Simulation summary

Calculations on LiZr2S4 (Fd-3m) with r2SCAN yield a unit cell volume (Z = 8) of 1192 Å³.
Calculations on the Sc-Zr-Ir compound ScZrIr4 (F-43m, no. 216) with PET-OMat-S (machine-learned potential) yield a unit cell volume (24 atoms) of 407.4 Å³.
With MACE-MPA-0 (machine-learned potential), we obtain for Lu (P63/mmc) a unit cell volume of 58.11 Å³, a number of atoms in the cell of 2 and a volume per atom of 29.05 Å³.
Calculations on HfZrTi2P2 (I4mm) with r2SCAN yield a unit cell volume of 195.0 Å³ and a number of formula units Z of 2.